Computed values

formula, symmetry, functional, bulk modulus [GPa], measured
W, -, GGA-PBE, 306, bulk modulus = 310 GPa (bcc)
ZrHfN2, "P4/mmm, tetragonal", PET-OMAD-S (machine-learned potential), 255, -
CsSbTe2, "R-3m, rhombohedral", r2SCAN+rVV10, 30, -
MoW3, "P4/mmm, tetragonal", GGA-PBEsol, 313, -